Computed values

With DFT-r2SCAN, we obtain for TaRh2Cu [Fm-3m] a Ta 5d PDOS per atom integrated over occupied states of 3.7, a tantalum 5d band centre (filled states only, Fermi level at zero) of -3.74 eV, a Rh 4d PDOS per atom integrated over occupied states of 8.3, a rhodium 4d band centre (filled states only, Fermi level at zero) of -3.42 eV, a Cu 3d PDOS per atom integrated over occupied states of 9.7 and a copper 3d band centre (filled states only, Fermi level at zero) of -2.73 eV.
With DFT-r2SCAN, we obtain for Ni14IrSn [Amm2] a Ni 3d PDOS per atom integrated over occupied states of 8.8, a nickel 3d band centre (filled states only, Fermi level at zero) of -2.21 eV, an Ir 5d PDOS per atom integrated over occupied states of 8.2, an iridium 5d band centre (filled states only, Fermi level at zero) of -3.52 eV, a Sn 5s PDOS per atom integrated over occupied states of 1.4 and a tin 5s band centre (filled states only, Fermi level at zero) of -9.33 eV.
With DFT-r2SCAN, we obtain for YSbO2S [P21/m] an O 2p PDOS per atom integrated over occupied states of 5.0, an occupied O 2p band center relative to the valence band maximum of -4.32 eV, a S 3p PDOS per atom integrated over occupied states of 4.8 and an occupied S 3p band center relative to the valence band maximum of -1.69 eV.
With DFT-r2SCAN, we obtain for La3Ni2Zn9 [Immm] a Zn 3d PDOS per atom integrated over occupied states of 9.9 and a zinc 3d band centre (filled states only, Fermi level at zero) of -7.41 eV.